Calculated properties

## YHf₅N₆ (space group C2/m)
r2SCAN results
Y 4d orbital occupancy per atom: 1.8
occupied Y 4d band centre relative to E_F: -4.53 eV
Hf 5d orbital occupancy per atom: 2.3
occupied Hf 5d band centre relative to E_F: -4.65 eV
N 2p orbital occupancy per atom: 4.1
occupied N 2p band centre relative to E_F: -5.58 eV